Calculated properties

Ta6WC7 (space group C2/m) was studied in DFT-PBEsol, where its unit cell volume (28 atoms) equals 303.3 Å³ and its volume per atom equals 10.83 Å³.
B2 cobalt monoaluminide (space group Pm-3m) was studied in RPBE, where its unit cell volume equals 23.69 Å³ and its number of atoms in the cell equals 2.